Computed values

MgHgSb<sub>4</sub> [F222] was studied in r2SCAN+rVV10, where its density equals 6.30 g/cm³ and its cohesive energy equals 2.35 eV/atom.
Within DFT (r2SCAN), Sr<sub>3</sub>MgGeP<sub>4</sub> [Pnna] is found to have a density of 3.35 g/cm³, an energy above competing phases of 92 meV/atom and a cohesive energy of 3.71 eV/atom.
Pt<sub>13</sub>Ag<sub>2</sub>Au<sub>3</sub>B<sub>2</sub> [P31m] was studied in DFT (r2SCAN), where its density equals 18.54 g/cm³, its energy above competing phases equals 40 meV/atom, its cohesive energy equals 5.20 eV/atom and its states at Fermi level equals 0.67 per eV per atom.
Tl<sub>3</sub>TaSe<sub>2</sub>S<sub>2</sub> [Fmm2] was studied in r2SCAN+rVV10, where its density equals 7.17 g/cm³, its energy above competing phases equals -1 meV/atom and its cohesive energy equals 4.08 eV/atom.
amorphous 40.8In<sub>2</sub>O<sub>3</sub>–26.8SnO<sub>2</sub>–19.7WO<sub>3</sub>–12.7SiO<sub>2</sub> (mol%) was studied in r2SCAN+rVV10 (remark: a learned potential made the glass), where its density equals 6.449 g/cm³, its Young's modulus equals 92.546 GPa, its mean coordination of the cations equals 5.517, its mean bond length equals 2.065 Å and its formation energy equals -1.975 eV/atom.
Within r2SCAN+rVV10, a-Ag<sub>22</sub>Ga<sub>20</sub>Se<sub>58</sub> (remark: a learned potential made the glass) is found to have a density of 5.654 g/cm³, a Young's modulus of 34.0 GPa, a mean coordination of 3.81, a mean bond length of 2.578 Å and a formation energy of -0.313 eV/atom.
Within DFT (r2SCAN), Sr<sub>2</sub>W<sub>2</sub>N<sub>5</sub> [C2/m] is found to have a density of 7.27 g/cm³, an energy above competing phases of 48 meV/atom, a cohesive energy of 5.75 eV/atom and a states at Fermi level of 0.13 per eV per atom.
Within DFT (r2SCAN), Cu<sub>2</sub>SiSe<sub>3</sub> [Cc] is found to have a density of 5.26 g/cm³, an energy above competing phases of 17 meV/atom and a cohesive energy of 3.70 eV/atom. When it is measured, the density is 5.15 g/cm³ (β, monoclinic).
a-Hf<sub>0.59</sub>Si<sub>0.26</sub>Sc<sub>0.15</sub>O<sub>0.903</sub>N<sub>0.681</sub> was studied in r2SCAN+rVV10 (remark: a learned potential made the glass), where its density equals 7.378 g/cm³, its Young's modulus equals 150.812 GPa, its mean coordination of the cations equals 5.394, its mean bond length equals 2.049 Å and its formation energy equals -2.653 eV/atom.
Within DFT (r2SCAN), Au<sub>2</sub>In [P6<sub>3</sub>/mmc] (remark: doubtful) is found to have a density of 14.71 g/cm³.
Within DFT (r2SCAN), Pa<sub>2</sub>Fe<sub>3</sub>Co [Cmcm] is found to have a density of 12.35 g/cm³, an energy above competing phases of 22 meV/atom, a cohesive energy of 5.32 eV/atom and a states at Fermi level of 0.95 per eV per atom.
Within DFT (r2SCAN), Hf<sub>3</sub>GeC [Cmcm] is found to have a density of 12.34 g/cm³, a mean distance to the nearest neighbour of 2.373 Å, a lattice constant a of 3.455 Å, a lattice constant b of 11.09 Å, a lattice constant c of 8.711 Å and a mean distance from the Ge site to its 8 nearest neighbours of 2.819 Å.